First-principles data

Task: estimate the MACE-MPA-0 (machine-learned potential) result for HfZr2GeO8 [I4/mmm].
Answer: V/N 10.8 Å³ per atom